Calculated properties

Calculations on a vacant In site in monoclinic strontium copper indium sulfide (SrCuInS3) (P21/m) (in the growth regime where the defect forms most readily) with r2SCAN with HSE06 band edges yield a formation energy at the VBM for charge state +1 of 2.35 eV and a formation energy at the VBM for charge state -3 of 3.36 eV.
Calculations on orthorhombic titanium vanadium antimonide (TiVSb) (Pmmn) with r²SCAN yield an EFG V_zz (Ti) of -3.88 ×10²¹ V/m², an EFG asymmetry parameter η at the Ti site of 0.52, an absolute value of the nuclear quadrupole coupling constant of titanium of 23.2 MHz, a highest pure quadrupole resonance frequency of titanium of 4.83 MHz, an EFG V_zz (V) of -1.38 ×10²¹ V/m² and an EFG asymmetry parameter η at the V site of 0.10.
With HSEsol, we obtain for the orthorhombic GeO2(010) surface (Pna21) (7.2 Å thick film) a calculated E_g of 4.07 eV. As measured, bulk GeO2 (amorphous) has an optical gap of 5.63 eV.
With r2SCAN+rVV10, we obtain for orthorhombic rubidium magnesium plutonium selenide (RbMgPuSe3) (Cmcm) an absolute value of the nuclear quadrupole coupling constant of magnesium of 5.97 MHz and a highest pure quadrupole resonance frequency of magnesium of 1.77 MHz.
Calculations on monoclinic HOSeY (P21/m) ((001) plane strained biaxially by -3%) with OFR2 yield a total energy per atom referenced to zero strain of 13.56 meV atom⁻¹ and a mean in-plane stress σ_∥ (positive = tensile) of -4.365 GPa.
With HSE, we obtain for tetragonal intermetallic Nb2Mo (P4/mmm) a cell volume per atom of 16.9 Å3/atom.
With r2SCAN with HSE06 band edges, we obtain for interstitial H in BaSi4O9 (P-6c2) (in the growth that favours it most) a formation energy at the VBM for charge state +1 of -1.57 eV, a formation energy at the VBM for charge state 0 of 2.97 eV and a formation energy at the VBM for charge state -1 of 6.61 eV.
With r2SCAN with spin–orbit coupling, we obtain for cubic Ag2O (Pn-3m) (remark: The undoped crystal's own electrons and holes change the coefficient by 10 μV/K or more up to 10¹⁹ per cm³ at 300 K, up to 10²⁰ at 600 K and up to 10²⁰ at 900 K, and the second set's often at heavier doping and lower temperature too. Those values, of which some even have their sign reversed, hang on the gap, and on giving electrons and holes the same relaxation time. r2SCAN usually makes a gap too narrow. HSE06 gives these bands a gap of 0.99 eV) a 300 K intrinsic carrier concentration of 1.5e+18 cm^-3, a 600 K intrinsic carrier concentration of 1.4e+19 cm^-3 and a 900 K intrinsic carrier concentration of 4e+19 cm^-3.
With LDA, we obtain for rhombohedral lanthanum rhodium hydride (LaRhH6) (R-3m) a calculated E_g of 1.68 eV.
With HSE, we obtain for tetragonal manganese niobium molybdenum oxide (MnNbMoO6) (P42nm) a maximum absolute local magnetic moment on Mn (atomic-sphere integration) of 4.09 μB and a maximum absolute local magnetic moment on Mo (atomic-sphere integration) of 0.55 μB.
Calculations on tetragonal Ag2I4Te (I4/m) with r²SCAN yield an electron effective mass of 0.76 m_e.
With r²SCAN, we obtain for orthorhombic intermetallic CaNiAl3 (Pnma) an EFG V_zz (Ca) of 1.95 ×10²¹ V/m², an EFG asymmetry parameter η at the Ca site of 0.52, an absolute value of the nuclear quadrupole coupling constant of calcium of 1.92 MHz, a highest pure quadrupole resonance frequency of calcium of 0.401 MHz, an EFG V_zz (Ni) of 2.07 ×10²¹ V/m² and an EFG asymmetry parameter η at the Ni site of 0.97.
Calculations on triclinic tin phosphide (SnP15) (P-1) with r2SCAN+rVV10 yield a plasma frequency ω_p of 1.49 eV, an rms band velocity at the Fermi level of 3.87 ×10⁵ m/s, a product of electrical resistivity ρ and carrier mean free path λ of 89.6 ×10⁻¹⁶ Ω m², a ħω_p,min of 0.60 eV, a Drude plasma energy (maximum over directions) of 2.40 eV and a ρ_0λ along the best axis of 35.9 ×10⁻¹⁶ Ω m².
With HSE06 with spin–orbit coupling, we obtain for mobile holes (h⁺) in orthorhombic B2BiCaGaO7 (Cmm2) a thermopower at 300 K for a doping level of 1e+18 cm⁻³ of 646 μV K⁻¹, a thermopower at 300 K for a doping level of 1e+19 cm⁻³ of 448 μV K⁻¹, a thermopower at 300 K for a doping level of 1e+20 cm⁻³ of 256 μV K⁻¹ and a thermopower at 300 K for a doping level of 1e+21 cm⁻³ of 100 μV K⁻¹.
Calculations on tetragonal B2EuIr2LaN2 (P4mm) with r²SCAN yield a Eu 4f orbital occupancy per atom of 6.6, a band center ε_4f − E_F of occupied Eu states of -0.41 eV, an Ir 5d orbital occupancy per atom of 7.9, a band center ε_5d − E_F of occupied Ir states of -3.13 eV, a B 2p orbital occupancy per atom of 2.1 and a band center ε_2p − E_F of occupied B states of -4.89 eV.
Calculations on monoclinic intermetallic W2Rh3Ir3 (Pm) with r²SCAN yield a N(E_F) with SOC of 0.64 per eV per atom and an E_coh with spin-orbit coupling of 6.60 eV per atom.